Simulation summary

orthorhombic cobalt monoboride (Cmcm), (111) slab by RPBE => E_ads(Cl) from RPBE -0.37 eV, RPBE-calculated adsorption energy E_ads for OH -0.29 eV, relative adsorption energy Ead(Cl) − Ead(OH) at the RPBE level -0.08 eV